With r²SCAN, we obtain for V5Ru2Rh [I4/mmm] an optical reflectivity R at 450 nm of 61 %, an optical reflectivity R at 550 nm of 62 %, an optical reflectivity R at 633 nm of 63 % and an optical reflectivity R at 650 nm of 64 %. With r2SCAN+rVV10, we obtain for BaAg2Cl6 [Immm] an optical reflectivity R at 450 nm of 14 %, an optical reflectivity R at 550 nm of 22 %, an optical reflectivity R at 633 nm of 19 % and an optical reflectivity R at 650 nm of 20 %. Calculations on Sc2SnSe [Pmmn] with r²SCAN yield an optical reflectivity R at 450 nm of 43 %, an optical reflectivity R at 550 nm of 46 %, an optical reflectivity R at 633 nm of 47 % and an optical reflectivity R at 650 nm of 47 %. With r²SCAN, we obtain for Ag4Sn [I4/m] an optical reflectivity R at 450 nm of 69 %, an optical reflectivity R at 550 nm of 69 %, an optical reflectivity R at 633 nm of 73 % and an optical reflectivity R at 650 nm of 74 %. Calculations on NbVWMo3 [P21/m] with r²SCAN yield an optical reflectivity R at 450 nm of 58 %, an optical reflectivity R at 550 nm of 59 %, an optical reflectivity R at 633 nm of 60 % and an optical reflectivity R at 650 nm of 61 %. With r²SCAN, we obtain for Ru2ZrAl [P4/mmm] an optical reflectivity R at 450 nm of 46 %, an optical reflectivity R at 550 nm of 44 %, an optical reflectivity R at 633 nm of 39 % and an optical reflectivity R at 650 nm of 38 %. Calculations on Ca2MgPt3Si4 [P-4m2] with r²SCAN yield an optical reflectivity R at 450 nm of 40 %, an optical reflectivity R at 550 nm of 55 %, an optical reflectivity R at 633 nm of 62 % and an optical reflectivity R at 650 nm of 64 %. With r²SCAN, we obtain for VMn2Ru [F-43m] an optical reflectivity R at 450 nm of 56 %, an optical reflectivity R at 550 nm of 58 %, an optical reflectivity R at 633 nm of 55 % and an optical reflectivity R at 650 nm of 54 %. With r²SCAN, we obtain for ScAu7Zn5 [Imm2] an optical reflectivity R at 450 nm of 60 %, an optical reflectivity R at 550 nm of 66 %, an optical reflectivity R at 633 nm of 71 % and an optical reflectivity R at 650 nm of 72 %. With r²SCAN, we obtain for Ca4AuInPb2 [R-3m] an optical reflectivity R at 450 nm of 53 %, an optical reflectivity R at 550 nm of 66 %, an optical reflectivity R at 633 nm of 74 % and an optical reflectivity R at 650 nm of 75 %. With r²SCAN, we obtain for Ca2Y2Pt3 [R-3m] an optical reflectivity R at 450 nm of 50 %, an optical reflectivity R at 550 nm of 54 %, an optical reflectivity R at 633 nm of 48 % and an optical reflectivity R at 650 nm of 47 %. Calculations on Ca3Au2In4 [C2/m] with r²SCAN yield an optical reflectivity R at 450 nm of 54 %, an optical reflectivity R at 550 nm of 63 %, an optical reflectivity R at 633 nm of 65 % and an optical reflectivity R at 650 nm of 64 %. Calculations on IrPd5Al6 [Immm] with r²SCAN yield an optical reflectivity R at 450 nm of 26 %, an optical reflectivity R at 550 nm of 49 %, an optical reflectivity R at 633 nm of 74 % and an optical reflectivity R at 650 nm of 78 %. With r²SCAN, we obtain for Mg5Ag2Ga5 [C2/m] an optical reflectivity R at 450 nm of 74 %, an optical reflectivity R at 550 nm of 73 %, an optical reflectivity R at 633 nm of 71 % and an optical reflectivity R at 650 nm of 71 %. With r²SCAN, we obtain for Sr2Ag12Ga5 [R-3m] an optical reflectivity R at 450 nm of 64 %, an optical reflectivity R at 550 nm of 75 %, an optical reflectivity R at 633 nm of 77 % and an optical reflectivity R at 650 nm of 78 %. Calculations on V4SiC2 [Cmcm] with r²SCAN yield an optical reflectivity R at 450 nm of 45 %, an optical reflectivity R at 550 nm of 52 %, an optical reflectivity R at 633 nm of 56 % and an optical reflectivity R at 650 nm of 56 %. With r²SCAN, we obtain for Tm2Ru3Ge5 [Ibam] an optical reflectivity R at 450 nm of 45 %, an optical reflectivity R at 550 nm of 45 %, an optical reflectivity R at 633 nm of 43 % and an optical reflectivity R at 650 nm of 43 %. With r²SCAN, we obtain for Ni3Pd2Se8 [C2/m] an optical reflectivity R at 450 nm of 55 %, an optical reflectivity R at 550 nm of 57 %, an optical reflectivity R at 633 nm of 56 % and an optical reflectivity R at 650 nm of 57 %. With r²SCAN, we obtain for MgIrGe [P4/nmm] an optical reflectivity R at 450 nm of 41 %, an optical reflectivity R at 550 nm of 46 %, an optical reflectivity R at 633 nm of 48 % and an optical reflectivity R at 650 nm of 48 %. Calculations on Pd2Pt2P [Ccc2] with r²SCAN yield an optical reflectivity R at 450 nm of 46 %, an optical reflectivity R at 550 nm of 55 %, an optical reflectivity R at 633 nm of 60 % and an optical reflectivity R at 650 nm of 61 %. Calculations on Sc4ZrN5 [Immm] with r²SCAN yield an optical reflectivity R at 450 nm of 26 %, an optical reflectivity R at 550 nm of 16 %, an optical reflectivity R at 633 nm of 7 % and an optical reflectivity R at 650 nm of 6 %. Calculations on Sr5SnSi2 [I4/mcm] with r²SCAN yield an optical reflectivity R at 450 nm of 50 %, an optical reflectivity R at 550 nm of 44 %, an optical reflectivity R at 633 nm of 44 % and an optical reflectivity R at 650 nm of 42 %. Calculations on La3Al2Si4 [C2/m] with r²SCAN yield an optical reflectivity R at 450 nm of 40 %, an optical reflectivity R at 550 nm of 50 %, an optical reflectivity R at 633 nm of 58 % and an optical reflectivity R at 650 nm of 59 %.